First-principles data

Calculations on MnAgBaSe3 (P21/m, monoclinic) with DFT-r2SCAN yield a zz component of the Ag electric-field-gradient tensor in its principal axis system of -2.70 ×10²¹ V/m², an asymmetry parameter of the electric field gradient at Ag of 0.94, a zz component of the Ba electric-field-gradient tensor in its principal axis system of -2.43 ×10²¹ V/m², an asymmetry parameter of the electric field gradient at Ba of 0.25, a magnitude of CQ(Ba) of 13.9 MHz and a highest Ba NQR frequency of 7.01 MHz. With DFT-PBEsol, we obtain for Hf3SrN4 (P63/mmc, hexagonal) a ΔEf of -1.71 eV/atom. With DFT-r2SCAN, we obtain for OsTaP (F-43m, cubic) an atomic volume of 15.7 Å^3/atom. Calculations on NaCrS2O8 (P-3, trigonal) with r2SCAN+U yield a calculated band gap of 3.47 eV.